First-principles data

EAM (force field) run on Mg2Ni (Fm-3m) finished: conventional cell volume (Z = 4) = 265.8 Å³
r2SCAN meta-GGA run on MnAl2CrN4 (I-4) finished: volume of the unit cell (16 atoms) = 175.4 Å³
PET-MAD-S 1.6 (machine-learned potential) run on Pt5LiAg2 (I4/mmm) finished: conventional cell volume (Z = 2) = 244.9 Å³
DFT (PBEsol) run on Li3NbO4 (C2/m) finished: unit cell volume = 147.3 Å³, number of atoms in the cell = 16, volume per atom = 9.205 Å³
r2SCAN meta-GGA run on Fe13Ag3 (P4/mmm) finished: cell volume (16 atoms) = 207.0 Å³
DFT (PBEsol) run on Ta8Ru3Cu (P4/mmm) finished: unit cell volume = 193.2 Å³, number of formula units Z = 1
r2SCAN meta-GGA run on CaNbGe (P4/nmm) finished: cell volume V = 132.4 Å³, number of atoms in the cell = 6
r2SCAN+rVV10 run on SnWS2Se2 (P3m1) finished: unit-cell volume (6 atoms) = 131.6 Å³
TPSS run on B2 TiPt finished: cell volume = 31.54 Å³, number of formula units Z = 1
optB88-vdW run on Pt8GeSi7 (Cm) finished: volume of the unit cell = 505.6 Å³, number of formula units Z = 2
r2SCAN meta-GGA run on Nb5CuB3 (P4/mbm) finished: cell volume V (Z = 8) = 934.6 Å³
EAM (force field) run on 4H hexagonal silver finished: cell volume (4 atoms) = 68.64 Å³
DFT (PBEsol) run on CeLaH4 (R-3m) finished: volume of the conventional unit cell (hexagonal axes, 18 atoms) = 247.8 Å³
HSE06+D3(BJ) run on C30H16N9 (P-1) finished: unit cell volume (110 atoms) = 1252 Å³, volume per atom = 11.39 Å³
PET-MAD-S 1.6 (machine-learned potential) run on MgCd6Se5Te2 (R3m) finished: volume of the unit cell (hexagonal axes) = 1273 Å³, number of atoms in the cell = 42
r2SCAN+rVV10 run on SnS3 (P21212) finished: cell volume (Z = 2) = 186.3 Å³, volume per atom = 23.29 Å³